With r2SCAN+rVV10, we obtain for BaCaCuSb2 in Cmc21 a 450 nm reflectance of 34 %, a 550 nm reflectance of 32 %, a 633 nm reflectance of 29 % and a 650 nm reflectance of 28 %.
With r²SCAN, we obtain for Ca2HfRh4As3 in P-4m2 a 450 nm reflectance of 44 %, a 550 nm reflectance of 45 %, a 633 nm reflectance of 45 % and a 650 nm reflectance of 45 %.
With r²SCAN, we obtain for Ba2Cu7Al12 in P-6 a 450 nm reflectance of 67 %, a 550 nm reflectance of 65 %, a 633 nm reflectance of 64 % and a 650 nm reflectance of 64 %.
Calculations on La4SnPTe2 in P2/m with r2SCAN+rVV10 yield a 450 nm reflectance of 34 %, a 550 nm reflectance of 32 %, a 633 nm reflectance of 29 % and a 650 nm reflectance of 30 %.
With r²SCAN, we obtain for Cu3Zn7 in C2/m a 450 nm reflectance of 73 %, a 550 nm reflectance of 73 %, a 633 nm reflectance of 74 % and a 650 nm reflectance of 74 %.
With r²SCAN, we obtain for Mg2CuAg5 in Pbam a 450 nm reflectance of 51 %, a 550 nm reflectance of 84 %, a 633 nm reflectance of 95 % and a 650 nm reflectance of 95 %.
Calculations on SnBi in P4/nmm with r2SCAN+rVV10 yield a 450 nm reflectance of 67 %, a 550 nm reflectance of 62 %, a 633 nm reflectance of 65 % and a 650 nm reflectance of 66 %.
With r²SCAN, we obtain for Ta4CoRh in P4/mcc a 450 nm reflectance of 55 %, a 550 nm reflectance of 58 %, a 633 nm reflectance of 61 % and a 650 nm reflectance of 62 %.
With r²SCAN, we obtain for NbFe9Al2 in P4/mmm a 450 nm reflectance of 57 %, a 550 nm reflectance of 61 %, a 633 nm reflectance of 63 % and a 650 nm reflectance of 63 %.
Calculations on BaYSe2 in R-3m with r2SCAN+rVV10 yield a 450 nm reflectance of 10 %, a 550 nm reflectance of 4 %, a 633 nm reflectance of 7 % and a 650 nm reflectance of 13 %.
Calculations on DyNiGe2 in Immm with r²SCAN yield a 450 nm reflectance of 45 %, a 550 nm reflectance of 50 %, a 633 nm reflectance of 50 % and a 650 nm reflectance of 50 %.
With r²SCAN, we obtain for BaAl4 in I4/mmm a 450 nm reflectance of 65 %, a 550 nm reflectance of 61 %, a 633 nm reflectance of 60 % and a 650 nm reflectance of 59 %.
Calculations on Mg5Rh4Ag in P4/mmm with r²SCAN yield a 450 nm reflectance of 57 %, a 550 nm reflectance of 63 %, a 633 nm reflectance of 66 % and a 650 nm reflectance of 66 %.
Calculations on YIn2Sn2 in Cmcm with r²SCAN yield a 450 nm reflectance of 73 %, a 550 nm reflectance of 72 %, a 633 nm reflectance of 73 % and a 650 nm reflectance of 74 %.
Calculations on CaMg13 in Fm-3c with r²SCAN yield a 450 nm reflectance of 86 %, a 550 nm reflectance of 85 %, a 633 nm reflectance of 85 % and a 650 nm reflectance of 85 %.
Calculations on Pt3ZnB in R-3m with r²SCAN yield a 450 nm reflectance of 58 %, a 550 nm reflectance of 58 %, a 633 nm reflectance of 58 % and a 650 nm reflectance of 58 %.